| Formula | Symmetry | Theory | r2SCAN E_g w/ SOC [eV] | experiment |
|---|---|---|---|---|
| TiSn(PO₄)₂ | #11 | r²SCAN+SOC | 2.22 | - |
| magnesium indium gallium selenide MgInGaSe₄ | #82 | r²SCAN+SOC | 2.14 | - |
| sodium thallium strontium fluoride NaTlSrF₆ | #163 | r²SCAN+SOC | 4.44 | - |
| barium hafnium niobium oxide Ba₃HfNb₄O₁₅ | #100 | r²SCAN+SOC | 2.65 | - |
| AgInSnSe4 | I-4 | r²SCAN+SOC | 1.00 | AgInSnSe4 (tetragonal): band gap = 0.94 eV |
| calcium tellurate | #60 | r²SCAN+SOC | 3.22 | - |
| francium rubidium silver arsenide FrRb₂Ag₃As₂ | #166 | r²SCAN+SOC | 1.39 | - |
| C₈H₁₀N₄O₄S | #2 | r²SCAN+SOC | 1.56 | - |